First-principles data

formula, symmetry, theory, energy per atom referenced to the P6222 structure [meV/atom]
α-cristobalite SiO₂, P4₁2₁2, non-SCC DFTB (tight binding), -1.74